gamma-Ba4Ta2O9 (P6_3/m, no. 176), hole transport
functional: r²SCAN+SOC
remark: The holes are so heavy that they may hop rather than move in bands, which the calculation assumes
Seebeck coefficient at 300 K (doping 1e+18 per cm³): 754 μV/K
Seebeck coefficient at 300 K (doping 1e+19 per cm³): 556 μV/K
Seebeck coefficient at 300 K (doping 1e+20 per cm³): 358 μV/K
Seebeck coefficient at 300 K (doping 1e+21 per cm³): 160 μV/K

FeSi-type PtAl, hole transport
functional: r²SCAN+SOC
remark: The undoped crystal's own electrons and holes change the coefficient by 10 μV/K or more up to 10²¹ per cm³ at 300 K, up to 10²¹ at 600 K and up to 10²¹ at 900 K, and the second set's often at heavier doping and lower temperature too. Those values hang on the overlap, and on giving electrons and holes the same relaxation time. HSE06 gives these bands no gap
Seebeck coefficient at 300 K (doping 1e+18 per cm³): 20 μV/K
Seebeck coefficient at 300 K (doping 1e+19 per cm³): 20 μV/K
Seebeck coefficient at 300 K (doping 1e+20 per cm³): 21 μV/K
Seebeck coefficient at 300 K (doping 1e+21 per cm³): 26 μV/K

Cu2ZrTe2Se (C2/m, no. 12), hole transport
functional: HSE06+SOC
Seebeck coefficient at 300 K (doping 1e+18 per cm³): 390 μV/K
Seebeck coefficient at 300 K (doping 1e+19 per cm³): 201 μV/K
Seebeck coefficient at 300 K (doping 1e+20 per cm³): 70 μV/K
Seebeck coefficient at 300 K (doping 1e+21 per cm³): 27 μV/K

K2LiVO4 (C2/m, no. 12), hole transport
functional: HSE06+SOC
remark: The holes are so heavy that they may hop rather than move in bands, which the calculation assumes
Seebeck coefficient at 300 K (doping 1e+18 per cm³): 756 μV/K
Seebeck coefficient at 300 K (doping 1e+19 per cm³): 557 μV/K
Seebeck coefficient at 300 K (doping 1e+20 per cm³): 360 μV/K
Seebeck coefficient at 300 K (doping 1e+21 per cm³): 171 μV/K

Ba6OSe3S2 (C2/m, no. 12), conduction-band electrons
functional: HSE06+SOC
Seebeck coefficient at 300 K (doping 1e+18 per cm³): -464 μV/K
Seebeck coefficient at 300 K (doping 1e+19 per cm³): -276 μV/K
Seebeck coefficient at 300 K (doping 1e+20 per cm³): -125 μV/K
Seebeck coefficient at 300 K (doping 1e+21 per cm³): -29 μV/K

MgPSe2S (C2/m), holes
functional: r²SCAN+SOC
Seebeck coefficient at 300 K (doping 1e+18 per cm³): 583 μV/K
Seebeck coefficient at 300 K (doping 1e+19 per cm³): 386 μV/K
Seebeck coefficient at 300 K (doping 1e+20 per cm³): 196 μV/K
Seebeck coefficient at 300 K (doping 1e+21 per cm³): 50 μV/K

Sr2Sn3O8 (C2/m, no. 12), conduction-band electrons
functional: r²SCAN+SOC
Seebeck coefficient at 300 K (doping 1e+18 per cm³): -366 μV/K
Seebeck coefficient at 300 K (doping 1e+19 per cm³): -179 μV/K
Seebeck coefficient at 300 K (doping 1e+20 per cm³): -52 μV/K

MgMoO4 (C2/c, no. 15), conduction-band electrons
functional: HSE06+SOC
Seebeck coefficient at 300 K (doping 1e+18 per cm³): -610 μV/K
Seebeck coefficient at 300 K (doping 1e+19 per cm³): -412 μV/K
Seebeck coefficient at 300 K (doping 1e+20 per cm³): -221 μV/K
Seebeck coefficient at 300 K (doping 1e+21 per cm³): -71 μV/K

ScZrTaO6 (P4_2nm, no. 102), hole transport
functional: HSE06+SOC
Seebeck coefficient at 300 K (doping 1e+18 per cm³): 575 μV/K
Seebeck coefficient at 300 K (doping 1e+19 per cm³): 378 μV/K
Seebeck coefficient at 300 K (doping 1e+20 per cm³): 189 μV/K
Seebeck coefficient at 300 K (doping 1e+21 per cm³): 53 μV/K

Ba2Mg2As2O (C2/m, no. 12), conduction-band electrons
functional: HSE06+SOC
Seebeck coefficient at 300 K (doping 1e+18 per cm³): -377 μV/K
Seebeck coefficient at 300 K (doping 1e+19 per cm³): -189 μV/K
Seebeck coefficient at 300 K (doping 1e+20 per cm³): -57 μV/K

LaAgO3 (Pbcm, no. 57), hole transport
functional: r²SCAN+SOC
remark: The undoped crystal's own electrons and holes change the coefficient by 10 μV/K or more up to 10¹⁸ per cm³ at 900 K, and the second set's often at heavier doping and lower temperature too. Those values hang on the gap, and on giving electrons and holes the same relaxation time. r2SCAN usually makes a gap too narrow
Seebeck coefficient at 300 K (doping 1e+18 per cm³): 682 μV/K
Seebeck coefficient at 300 K (doping 1e+19 per cm³): 484 μV/K
Seebeck coefficient at 300 K (doping 1e+20 per cm³): 288 μV/K
Seebeck coefficient at 300 K (doping 1e+21 per cm³): 109 μV/K

Ga2MoO6 (P4_2/mnm, no. 136), conduction-band electrons
functional: r²SCAN+SOC
remark: The undoped crystal's own electrons and holes change the coefficient by 10 μV/K or more up to 10¹⁸ per cm³ at 900 K, and the second set's often at heavier doping and lower temperature too. Those values hang on the gap, and on giving electrons and holes the same relaxation time. r2SCAN usually makes a gap too narrow. HSE06 gives these bands a gap of 2.00 eV
Seebeck coefficient at 300 K (doping 1e+18 per cm³): -471 μV/K
Seebeck coefficient at 300 K (doping 1e+19 per cm³): -276 μV/K
Seebeck coefficient at 300 K (doping 1e+20 per cm³): -110 μV/K
Seebeck coefficient at 300 K (doping 1e+21 per cm³): -30 μV/K

Ba2Mg2As3 (C2/m, no. 12), conduction-band electrons
functional: r²SCAN+SOC
remark: The undoped crystal's own electrons and holes change the coefficient by 10 μV/K or more up to 10¹⁸ per cm³ at 600 K and up to 10¹⁹ at 900 K, and the second set's often at heavier doping and lower temperature too. Those values hang on the gap, and on giving electrons and holes the same relaxation time. r2SCAN usually makes a gap too narrow
Seebeck coefficient at 300 K (doping 1e+18 per cm³): -529 μV/K
Seebeck coefficient at 300 K (doping 1e+19 per cm³): -331 μV/K
Seebeck coefficient at 300 K (doping 1e+20 per cm³): -139 μV/K

HgCdS2 (R3m, no. 160), hole transport
functional: r²SCAN+SOC
remark: The undoped crystal's own electrons and holes change the coefficient by 10 μV/K or more up to 10¹⁸ per cm³ at 600 K and up to 10¹⁹ at 900 K, and the second set's often at heavier doping and lower temperature too. Those values, of which some even have their sign reversed, hang on the gap, and on giving electrons and holes the same relaxation time. r2SCAN usually makes a gap too narrow. HSE06 gives these bands a gap of 1.11 eV
Seebeck coefficient at 300 K (doping 1e+18 per cm³): 556 μV/K
Seebeck coefficient at 300 K (doping 1e+19 per cm³): 361 μV/K
Seebeck coefficient at 300 K (doping 1e+20 per cm³): 185 μV/K
Seebeck coefficient at 300 K (doping 1e+21 per cm³): 60 μV/K

LiAlSiO4·H2O (Pna2_1, no. 33), hole transport
functional: HSE06+SOC
remark: The holes are so heavy that they may hop rather than move in bands, which the calculation assumes
Seebeck coefficient at 300 K (doping 1e+18 per cm³): 761 μV/K
Seebeck coefficient at 300 K (doping 1e+19 per cm³): 563 μV/K
Seebeck coefficient at 300 K (doping 1e+20 per cm³): 365 μV/K
Seebeck coefficient at 300 K (doping 1e+21 per cm³): 169 μV/K

Ca2Zr3O8 (C2/m), holes
functional: HSE06+SOC
Seebeck coefficient at 300 K (doping 1e+18 per cm³): 744 μV/K
Seebeck coefficient at 300 K (doping 1e+19 per cm³): 545 μV/K
Seebeck coefficient at 300 K (doping 1e+20 per cm³): 348 μV/K
Seebeck coefficient at 300 K (doping 1e+21 per cm³): 159 μV/K

BN (P6_3/mmc, no. 194), hole transport
functional: r²SCAN+SOC
Seebeck coefficient at 300 K (doping 1e+18 per cm³): 545 μV/K
Seebeck coefficient at 300 K (doping 1e+19 per cm³): 348 μV/K
Seebeck coefficient at 300 K (doping 1e+20 per cm³): 164 μV/K
Seebeck coefficient at 300 K (doping 1e+21 per cm³): 47 μV/K

BaCa4Se5 (C2/m, no. 12), conduction-band electrons
functional: r²SCAN+SOC
Seebeck coefficient at 300 K (doping 1e+18 per cm³): -490 μV/K
Seebeck coefficient at 300 K (doping 1e+19 per cm³): -297 μV/K
Seebeck coefficient at 300 K (doping 1e+20 per cm³): -126 μV/K
Seebeck coefficient at 300 K (doping 1e+21 per cm³): -31 μV/K

BiScTeO6 (P-31c, no. 163), conduction-band electrons
functional: HSE06+SOC
Seebeck coefficient at 300 K (doping 1e+18 per cm³): -418 μV/K
Seebeck coefficient at 300 K (doping 1e+19 per cm³): -228 μV/K
Seebeck coefficient at 300 K (doping 1e+20 per cm³): -104 μV/K
Seebeck coefficient at 300 K (doping 1e+21 per cm³): -63 μV/K

LiN3 (C2/m, no. 12), conduction-band electrons
functional: HSE06+SOC
Seebeck coefficient at 300 K (doping 1e+18 per cm³): -588 μV/K
Seebeck coefficient at 300 K (doping 1e+19 per cm³): -390 μV/K
Seebeck coefficient at 300 K (doping 1e+20 per cm³): -202 μV/K
Seebeck coefficient at 300 K (doping 1e+21 per cm³): -87 μV/K

AgGe2As3 (Cc, no. 9), conduction-band electrons
functional: r²SCAN+SOC
remark: The undoped crystal's own electrons and holes change the coefficient by 10 μV/K or more up to 10²⁰ per cm³ at 300 K, up to 10²⁰ at 600 K and up to 10²⁰ at 900 K, and the second set's often at heavier doping and lower temperature too. Those values, of which some even have their sign reversed, hang on the overlap, and on giving electrons and holes the same relaxation time. r2SCAN can close a real gap. HSE06 gives these bands no gap
Seebeck coefficient at 300 K (doping 1e+18 per cm³): 17 μV/K
Seebeck coefficient at 300 K (doping 1e+19 per cm³): 16 μV/K
Seebeck coefficient at 300 K (doping 1e+20 per cm³): -1 μV/K
Seebeck coefficient at 300 K (doping 1e+21 per cm³): -26 μV/K

Ag2CdSiTe3Se (Cm, no. 8), hole transport
functional: HSE06+SOC
Seebeck coefficient at 300 K (doping 1e+18 per cm³): 400 μV/K
Seebeck coefficient at 300 K (doping 1e+19 per cm³): 221 μV/K
Seebeck coefficient at 300 K (doping 1e+20 per cm³): 116 μV/K
Seebeck coefficient at 300 K (doping 1e+21 per cm³): 57 μV/K

TiSn3O8 (Immm, no. 71), conduction-band electrons
functional: HSE06+SOC
Seebeck coefficient at 300 K (doping 1e+18 per cm³): -522 μV/K
Seebeck coefficient at 300 K (doping 1e+19 per cm³): -328 μV/K
Seebeck coefficient at 300 K (doping 1e+20 per cm³): -157 μV/K
Seebeck coefficient at 300 K (doping 1e+21 per cm³): -55 μV/K

cubic BAs (F-43m), electrons
functional: r²SCAN+SOC
Seebeck coefficient at 300 K (doping 1e+18 per cm³): -516 μV/K
Seebeck coefficient at 300 K (doping 1e+19 per cm³): -320 μV/K
Seebeck coefficient at 300 K (doping 1e+20 per cm³): -140 μV/K
Seebeck coefficient at 300 K (doping 1e+21 per cm³): -38 μV/K

Na3BO3 (P2_1/c, no. 14), conduction-band electrons
functional: r²SCAN+SOC
Seebeck coefficient at 300 K (doping 1e+18 per cm³): -408 μV/K
Seebeck coefficient at 300 K (doping 1e+19 per cm³): -217 μV/K
Seebeck coefficient at 300 K (doping 1e+20 per cm³): -70 μV/K

Cs3HSe2O8 phase III, conduction-band electrons
functional: r²SCAN+SOC
Seebeck coefficient at 300 K (doping 1e+18 per cm³): -419 μV/K
Seebeck coefficient at 300 K (doping 1e+19 per cm³): -227 μV/K
Seebeck coefficient at 300 K (doping 1e+20 per cm³): -77 μV/K

CaLa2B10O19 (C2), electrons
functional: HSE06+SOC
remark: The electrons are so heavy that they may hop rather than move in bands, which the calculation assumes
Seebeck coefficient at 300 K (doping 1e+18 per cm³): -745 μV/K
Seebeck coefficient at 300 K (doping 1e+19 per cm³): -546 μV/K
Seebeck coefficient at 300 K (doping 1e+20 per cm³): -348 μV/K
Seebeck coefficient at 300 K (doping 1e+21 per cm³): -148 μV/K

Sn2GeF8 (C2/m, no. 12), conduction-band electrons
functional: r²SCAN+SOC
Seebeck coefficient at 300 K (doping 1e+18 per cm³): -619 μV/K
Seebeck coefficient at 300 K (doping 1e+19 per cm³): -423 μV/K
Seebeck coefficient at 300 K (doping 1e+20 per cm³): -240 μV/K
Seebeck coefficient at 300 K (doping 1e+21 per cm³): -91 μV/K

LaYO2Se (P2_1/m, no. 11), hole transport
functional: r²SCAN+SOC
Seebeck coefficient at 300 K (doping 1e+18 per cm³): 534 μV/K
Seebeck coefficient at 300 K (doping 1e+19 per cm³): 337 μV/K
Seebeck coefficient at 300 K (doping 1e+20 per cm³): 158 μV/K
Seebeck coefficient at 300 K (doping 1e+21 per cm³): 42 μV/K

Bi3InTe6 (R3m, no. 160), conduction-band electrons
functional: HSE06+SOC
Seebeck coefficient at 300 K (doping 1e+18 per cm³): -54 μV/K
Seebeck coefficient at 300 K (doping 1e+19 per cm³): -94 μV/K
Seebeck coefficient at 300 K (doping 1e+20 per cm³): -48 μV/K

Mg3MoN4 (C2/m, no. 12), hole transport
functional: HSE06+SOC
Seebeck coefficient at 300 K (doping 1e+18 per cm³): 493 μV/K
Seebeck coefficient at 300 K (doping 1e+19 per cm³): 298 μV/K
Seebeck coefficient at 300 K (doping 1e+20 per cm³): 124 μV/K
Seebeck coefficient at 300 K (doping 1e+21 per cm³): 34 μV/K

La3GaO6 (Cmc2_1, no. 36), hole transport
functional: HSE06+SOC
Seebeck coefficient at 300 K (doping 1e+18 per cm³): 698 μV/K
Seebeck coefficient at 300 K (doping 1e+19 per cm³): 499 μV/K
Seebeck coefficient at 300 K (doping 1e+20 per cm³): 301 μV/K
Seebeck coefficient at 300 K (doping 1e+21 per cm³): 109 μV/K